First-principles data

r2SCAN with HSE06 band edges predicts that V$_\text{Se}$ in spinel magnesium scandium selenide (remark: further charges may be stable) has a (2+/0) CTL above the VBM of 1.84 eV and a (2+/0) CTL below the CBM of 0.19 eV.
r2SCAN+U gives Ag$_{3}$CrBr$_{2}$F$_{6}$ in P$\bar{1}$, triclinic an orbital-resolved DOS at E$_{F}$ for Ag 4d (eV⁻¹ per Ag atom) of 0.44, an orbital-resolved DOS at E$_{F}$ for Cr 3d (eV⁻¹ per Cr atom) of 0.22, an orbital-resolved DOS at E$_{F}$ for Br 4p (eV⁻¹ per Br atom) of 0.65 and an orbital-resolved DOS at E$_{F}$ for F 2p (eV⁻¹ per F atom) of 0.059.
r2SCAN+rVV10 with HSE06 band edges gives V$_\text{O}$ in Bi$_{2}$WO$_{4}$(TeO$_{3}$)$_{2}$ in C2/c, monoclinic (at (0.0, 0.1, 0.9), Wyckoff 8f) a (2+/0) CTL above the VBM of 2.03 eV and a (2+/0) CTL below the CBM of 1.88 eV.
r²SCAN predicts that the (100) facet of MgAlON in Pca2$_{1}$, orthorhombic (outermost layer MgAlN, subsurface O, from the bulk band edges) has an E$_{vac}$ − E$_{CBM}$ of 1.9 eV.
r2SCAN+rVV10 predicts that C$_{13}$H$_{16}$O$_{3}$ in P2$_{1}$, monoclinic has an E_above_hull of 141 meV per atom, a cohesive energy of the solid of 4.83 eV per atom and a crystal density of 1.35 g cm⁻³.
r²SCAN gives Ca3TaO6 in R-3 a resistivity × MFP, worst axis of 58.7 ×10⁻¹⁶ Ω m² and a transport spin polarization of -100 %.
PBEsol gives Na$_{2}$MgH$_{4}$ in I4/mmm, tetragonal a formation enthalpy of -0.2 eV per atom.
r²SCAN gives CoCu in R$\bar{3}$m, rhombohedral a Cu quadrupolar coupling constant C$_{Q}$ (absolute value) of 1.76 MHz and a highest NQR transition frequency for Cu of 0.879 MHz.
r²SCAN gives CaBi$_{3}$O(PO$_{4}$)$_{3}$ in P2$_{1}$/m, monoclinic a splitting of the top two valence bands of 0.61 eV.
HSE06 gives Ba$_{2}$ZnSnSe$_{5}$ in Cmc2$_{1}$, orthorhombic a theoretical direct band gap of 0.70 eV, a bandgap calculated with spin–orbit coupling (SOC) of 0.64 eV and a theoretical lowest direct bandgap including spin-orbit interaction of 0.64 eV.
r²SCAN predicts that La$_{3}$Mg$_{3}$Pt$_{2}$Cu in P$\bar{6}$2m, hexagonal has an average La Bader charge of 1.33 e, an average Mg Bader charge of 1.24 e, an average Pt Bader charge of -2.41 e and an average Cu Bader charge of -2.88 e.
r²SCAN gives YPd$_{7}$Si$_{2}$ in I4/mmm, tetragonal a volume per atom of 16 Å3/atom.
r²SCAN gives La$_{2}$AgP$_{2}$O in C2/m, monoclinic (T = 300 K) a phononic part of the thermal conductivity for heat flow along the crystallographic a axis of 1.8 W/(m K), a κ$_{L}$ along b of 4.4 W/(m K) and a c-axis phonon thermal conductivity k$_{ph}$ of 2.3 W/(m K).
r2SCAN+SOC gives Na$_{2}$AgAs in Cmcm, orthorhombic (remark: The undoped crystal's own electrons and holes change the coefficient by 10 μV/K or more up to 10¹⁸ per cm³ at 900 K, and the second set's often at heavier doping and lower temperature too. Those values hang on the gap, and on giving electrons and holes the same relaxation time. r2SCAN usually makes a gap too narrow. HSE06 gives these bands a gap of 1.22 eV) a ratio of electrical conductivity to relaxation time at 600 K without doping of 0.00051 ×10¹⁸ per Ω m s and a ratio of electrical conductivity to relaxation time at 900 K without doping of 0.026 ×10¹⁸ per Ω m s.
r²SCAN gives a-Si$_{0.68}$B$_{0.22}$Al$_{0.1}$O$_{1.84}$ (remark: a learned potential made the glass) a low-frequency dielectric constant of 4.066.
r²SCAN gives ZrCuIn$_{2}$ in P4/mmm, tetragonal a lightness in the CIE L*a*b* color space of 76, a CIE a* of -4, a color parameter b* of 0.00 and a CIELAB chroma C* of 4.
r²SCAN predicts that Sc$_{2}$NSe in R$\bar{3}$m, rhombohedral has a lightness in the CIE L*a*b* color space of 66, a CIE a* of -8, a color parameter b* of 11 and a CIELAB chroma C* of 14.
r²SCAN predicts that YNi2Ga2 in I4/mmm has a formation enthalpy of -0.6 eV per atom.
r2SCAN+rVV10 predicts that orthorhombic BaSrMgTe3 in Pnma (remark: without LO-TO splitting) has a highest-frequency Γ mode without LO–TO splitting of 273 cm^-1.
r²SCAN gives La6RuAu5 in Immm an orbital-resolved DOS at E$_{F}$ for La 5d (eV⁻¹ per La atom) of 0.92, an orbital-resolved DOS at E$_{F}$ for La 4f (eV⁻¹ per La atom) of 0.12, an orbital-resolved DOS at E$_{F}$ for Ru 4d (eV⁻¹ per Ru atom) of 0.49 and an orbital-resolved DOS at E$_{F}$ for Au 5d (eV⁻¹ per Au atom) of 0.10.
r²SCAN predicts that Ni6PdAl in P4/mmm has an unscreened Drude plasma energy of 5.41 eV, a smallest principal value of unscreened ħω_p of 5.09 eV, a −Re(ε)/Im(ε) at a wavelength of 633 nm of 0.58, a solar absorptivity of the opaque material of 30 %, a luminous transmittance of a 10 nm thick film of 23 % and a bandwidth of hyperbolic dispersion of 0.00 eV.
r²SCAN predicts that TlRuO$_{4}$ in P2, monoclinic has a volume per atom of 13 Å3/atom.
r2SCAN+rVV10 predicts that Ba$_{3}$Au$_{4}$Sb$_{2}$ in C2/m, monoclinic has a second-order elastic constant C$_{46}$ of -0.1 GPa.
r²SCAN gives CsLi$_{2}$Au$_{3}$Br$_{6}$ in C2/m, monoclinic a ⟨ε$_{∞}$⟩ of 3.288 and a long-wavelength refractive index n$_{∞}$ averaged over polarisation directions of 1.813.
r2SCAN+rVV10 gives Cs$_{2}$KAsBr$_{6}$ in Fm$\bar{3}$m, cubic a NN As–Br separation of 2.63 Å, a NN K–Br separation of 3.05 Å and a NN Cs–Br separation of 4.03 Å.
r²SCAN gives VFeRhPt in Pmmm, orthorhombic a N(E$_{F}$) including spin-orbit coupling of 0.48 per eV per atom and a cohesive energy per atom with spin-orbit coupling (SOC) of 5.39 eV per atom.
r²SCAN predicts that KFeNp$_{2}$S$_{4}$ in Cmcm, orthorhombic has an E_above_hull of 59 meV per atom, a cohesive energy of the solid of 4.95 eV per atom, a crystal density of 6.06 g cm⁻³ and a SOC-corrected formation energy of -1.632 eV per atom.
r²SCAN gives Pr$_{2}$WC$_{2}$ in P4$_{2}$/mnm, tetragonal a principal plasma energy ratio ħω_p,mid/ħω_p,max of 1, a solar absorptance of a flat surface of 49 %, a visible light transmission (VLT) at 200 nm film thickness of 0.00 %, a −Re(ε)/Im(ε) at a wavelength of 555 nm of 0.00, a reflectivity at 555 nm of 45 % and a variation of reflectance R with polarisation at 555 nm of 0 points.
r²SCAN gives BiTlF$_{6}$ in R$\bar{3}$, rhombohedral (remark: doubtful: it relaxed to a cell whose proportions differ from the given one's by over 8%) a lowest optical-branch frequency at the BZ center (negative for an imaginary mode) of 60.93 cm^-1, a ⟨ε$_{∞}$⟩ of 2.898 and a long-wavelength refractive index n$_{∞}$ averaged over polarisation directions of 1.702.
r²SCAN predicts that double perovskite La$_{2}$CuIrO$_{6}$ in P$\bar{1}$, triclinic has an elastic shear modulus of 32.2 GPa, a modulus of elasticity of 90.1 GPa, a transverse contraction ratio of 0.40, a crystal density of 8.32 g cm⁻³, a bulk modulus of 142 GPa and a universal anisotropy factor A$_{U}$ of 3.2.
r²SCAN predicts that Gd$_{5}$Ru$_{2}$ in C2/c, monoclinic has a second-order elastic constant C$_{11}$ of 86.4 GPa, a second-order elastic constant C$_{12}$ of 43.3 GPa, a second-order elastic constant C$_{13}$ of 45.5 GPa, a second-order elastic constant C$_{22}$ of 85.5 GPa, a second-order elastic constant C$_{23}$ of 49.2 GPa and a second-order elastic constant C$_{33}$ of 88.6 GPa.
r2SCAN+rVV10 gives CsPb$_{2}$InBr$_{8}$ in P$\bar{1}$, triclinic an EFG tensor eigenvalue V$_{zz}$ for In of 1.94 ×10²¹ V/m², an asymmetry parameter η of the In EFG tensor of 0.48, an In quadrupolar coupling constant C$_{Q}$ (absolute value) of 36.2 MHz and a highest NQR transition frequency for In of 5.93 MHz.